Compound & Symmetry & Case & Theory & Result \\
\hline
FePt$_4$ & I4/m & - & r2SCAN meta-GGA & bulk modulus K 247 GPa \\
Ba2AgAu3Zn4 & P-4m2 & - & r2SCAN meta-GGA & plasma energy ħω_p 4.31 eV; rms band velocity at the Fermi level 6.01 ×10⁵ m/s; electrical resistivity times electron MFP 17.0 ×10⁻¹⁶ Ω m²; lowest plasma frequency ω$_p$ 3.62 eV; ω$_p$,max 4.61 eV; ρλ product along the best axis 14.7 ×10⁻¹⁶ Ω m² \\
Pt$_3$Sb$_2$ & Ibam & - & r2SCAN meta-GGA & plasma energy ħω_p 3.92 eV; rms band velocity at the Fermi level 6.81 ×10⁵ m/s; electrical resistivity times electron MFP 23.6 ×10⁻¹⁶ Ω m²; lowest plasma frequency ω$_p$ 3.66 eV; ω$_p$,max 4.17 eV; ρλ product along the best axis 21.5 ×10⁻¹⁶ Ω m² \\
Fe3Co & Pmma & - & r2SCAN meta-GGA & C$_{44}$ 69.1 GPa; C$_{55}$ 131 GPa; C$_{66}$ 129 GPa \\
orthorhombic Cu$_2$HgSiS$_4$(010) on a tetragonal Dy$_2$O$_2$Te(101) substrate & - & - & r2SCAN+rVV10 & work of separation per unit area 0.69 J/m^2; shortest nearest-neighbour distance across the interface 2.50 Å; interface dipole 1.49 eV \\
HfNbB$_4$ & P6/mmm & - & r2SCAN meta-GGA & bulk modulus K 276 GPa \\
BiNbO4 & Pnna & at 300 K & r2SCAN meta-GGA & lattice thermal conductivity κ$_L$ 2.6 W/(m K); lattice contribution to thermal conductivity in the isotopically pure limit 2.6 W/(m K); phonon thermal conductivity for a grain size of 100 nm 2.3 W/(m K); lattice thermal diffusivity 1.1 mm²/s; isochoric heat capacity per unit volume 2.34 MJ/(m³ K); anharmonic phonon linewidth as a percentage of phonon frequency (weighted by heat capacity) 3.2 \\
TiNbMn$_2$ & Fm$\bar{3}$m & - & r2SCAN meta-GGA & density ρ 7.60 g/cc; cohesive energy (E$_{coh}$) 4.46 eV atom⁻¹; total DOS at the Fermi energy 0.48 per eV per atom \\